| Compound | Space group | System | Method | Result |
|---|---|---|---|---|
| orthorhombic SnDy2S5 | No. 55 | at T = 300 K | DFT-r2SCAN | phononic part of the thermal conductivity 3.6 W/mK; phonon thermal conductivity of the isotopically pure crystal 3.6 W/mK; lattice thermal conductivity κL for 100 nm grains 2.4 W/mK; lattice component of thermal diffusivity 2.0 mm²/s; isochoric heat capacity Cv 1.83 MJ/(m³ K); anharmonic phonon line width in % of frequency (heat-capacity-weighted average) 1.9 |
| hexagonal CuDy3SiS7 | No. 173 | at T = 600 K | DFT-r2SCAN | lattice contribution to the thermal conductivity parallel to a 1.1 W/mK; lattice contribution to the b-axis thermal conductivity 1.1 W/mK; κL along c 1.3 W/mK |
| hexagonal ThRb2F6 | No. 189 | at T = 300 K | DFT-r2SCAN | phononic part of the thermal conductivity 1.9 W/mK; phonon thermal conductivity of the isotopically pure crystal 1.9 W/mK; lattice thermal conductivity κL for 100 nm grains 1.6 W/mK; lattice component of thermal diffusivity 0.90 mm²/s; isochoric heat capacity Cv 2.17 MJ/(m³ K); anharmonic phonon line width in % of frequency (heat-capacity-weighted average) 4.6 |
| Sr2ScGaSe5 | Cmc21 | at 600 K | r2SCAN+rVV10 | phononic part of the thermal conductivity 1.1 W/mK; phonon thermal conductivity of the isotopically pure crystal 1.1 W/mK; lattice thermal conductivity κL for 100 nm grains 0.99 W/mK; lattice component of thermal diffusivity 0.71 mm²/s; isochoric heat capacity Cv 1.60 MJ/(m³ K); anharmonic phonon line width in % of frequency (heat-capacity-weighted average) 3.8 |
| orthorhombic thulium orthoferrite (TmFeO3) | No. 62 | at T = 600 K | r2SCAN+U | lattice contribution to the thermal conductivity parallel to a 2.7 W/mK; lattice contribution to the b-axis thermal conductivity 2.5 W/mK; κL along c 2.6 W/mK |
| Ba2SrCaSe4 | P2/m | at 300 K | r2SCAN+rVV10 | lattice contribution to the thermal conductivity parallel to a 4.6 W/mK; lattice contribution to the b-axis thermal conductivity 5.2 W/mK; κL along c 4.6 W/mK |
| orthorhombic AlGaS3 | No. 36 | at T = 600 K | r2SCAN+rVV10 | phononic part of the thermal conductivity 4.1 W/mK; phonon thermal conductivity of the isotopically pure crystal 4.1 W/mK; lattice thermal conductivity κL for 100 nm grains 3.0 W/mK; lattice component of thermal diffusivity 2.0 mm²/s; isochoric heat capacity Cv 2.04 MJ/(m³ K); anharmonic phonon line width in % of frequency (heat-capacity-weighted average) 3.8 |
| trigonal PdZnTeO6 | No. 163 | at T = 300 K | DFT-r2SCAN | lattice contribution to the thermal conductivity parallel to a 11 W/mK; lattice contribution to the b-axis thermal conductivity 11 W/mK; κL along c 5.4 W/mK |
| tetragonal ScYO2S | No. 99 | at T = 300 K | DFT-r2SCAN | phononic part of the thermal conductivity 14 W/mK; phonon thermal conductivity of the isotopically pure crystal 14 W/mK; lattice thermal conductivity κL for 100 nm grains 8.6 W/mK; lattice component of thermal diffusivity 7.3 mm²/s; isochoric heat capacity Cv 1.98 MJ/(m³ K); anharmonic phonon line width in % of frequency (heat-capacity-weighted average) 1.3 |
| BaAu2P4 | Fddd | at 300 K | DFT-r2SCAN | lattice contribution to the thermal conductivity parallel to a 4.2 W/mK; lattice contribution to the b-axis thermal conductivity 4.3 W/mK; κL along c 0.69 W/mK |
| CsNdS2 | P63/mmc | at 300 K | r2SCAN+rVV10 | lattice contribution to the thermal conductivity parallel to a 4.1 W/mK; lattice contribution to the b-axis thermal conductivity 4.1 W/mK; κL along c 2.3 W/mK |
| orthorhombic RhOF | No. 59 | at T = 300 K | r2SCAN+rVV10 | lattice contribution to the thermal conductivity parallel to a 140 W/mK; lattice contribution to the b-axis thermal conductivity 47 W/mK; κL along c 6.2 W/mK |